crystal	space group	case	functional	remark	result
Ca3IrAl3Si2	No. 189	-	MACE-MPA-0 (machine-learned potential)	-	bulk modulus B_0 79 GPa
PtTe	R-3m	-	r2SCAN+rVV10	-	electronic density of states N(E_F) with SO coupling 0.45 per eV per atom
SrCuScTe2Se	No. 63	T/K = 600	r2SCAN+rVV10	-	frequency ω at which the normalized cumulative κ_L of 100 nm grains reaches 50% 48 1/cm; frequency ω at which the normalized cumulative κ_L of 100 nm grains reaches 90% 130 1/cm
EuCo2As2	I4/mmm	dilute Sr solute	r²SCAN	it replaces Eu; with a chemical potential of -2.47 eV for the replaced atom	solution energy relative to the elemental solute -2.10 eV
3R-tungsten diselenide	-	W_Se defect, crystallographic site 3a located at 0, 0, 0.42	r2SCAN+rVV10 with HSE06 band edges	-	number of unpaired electrons (q = +2) 0.00; number of unpaired electrons (q = +1) 1
BaZnCl4	No. 60	-	r2SCAN+rVV10	-	shear modulus of elasticity 11.3 GPa; E 30.0 GPa; Poisson's ratio 0.33; D_calc 3.42 g cm⁻³; bulk modulus 28.2 GPa; universal anisotropy index A^U 0.57
W2S3Te	No. 156	-1% [11-20] uniaxial strain	r2SCAN+D3(BJ)	-	average strain perpendicular to the loading direction 0.164 %
Na2ScBiSe2S2	No. 10	+1.5% biaxial strain parallel to (001)	LAK	-	theoretical band gap E_g 2.12 eV
AuSb	No. 139	-	r²SCAN	-	basal-plane ρλ 8.069 10⁻¹⁶ Ω m²
HfZrAl2	No. 38	-	r²SCAN	-	shear modulus of elasticity 78.3 GPa; E 193 GPa; Poisson's ratio 0.23; D_calc 7.00 g cm⁻³; bulk modulus 119 GPa; universal anisotropy index A^U 0.66
Ti3Pt2Cu2Al	No. 25	-	BLYP	-	average DOS within approximately ±0.2 eV of the Fermi level 0.824 states/eV per atom
Rh2InP	Pmmn	-	r²SCAN	-	plasma energy 5.18 eV; rms electron group velocity at E_F 7.67 ×10⁵ m/s; λ × ρ_0 14.4 ×10⁻¹⁶ Ω m²; minimum unscreened plasma frequency 4.14 eV; maximum plasma energy ħω_p 6.19 eV; resistivity × MFP along the best axis 10.4 ×10⁻¹⁶ Ω m²
Pd4Cu3	No. 12	-	r²SCAN	-	cell volume per atom 13.8 Å3/atom
PuB2C	No. 166	-	r²SCAN	-	lightness in the CIE L*a*b* color space 72; colour parameter a* -1; color parameter b* 3; CIELAB chroma C* 3
Mn2FeB2	P4/mbm	-	r²SCAN	-	worst-axis resistivity scaling figure of merit ρ_0 × λ 12.8 ×10⁻¹⁶ Ω m²; spin polarization of the current 5 %
K2CrHf2Se6	No. 12	-	r2SCAN+rVV10	-	closest Cr–Se contact distance 2.60 Å; closest Hf–Se contact distance 2.65 Å; closest K–Se contact distance 3.23 Å